Computed values

Task: estimate the DFT-r2SCAN result for TiVPt2 in I4/mmm.
Answer: computed VBM–CBM gap 0.00 eV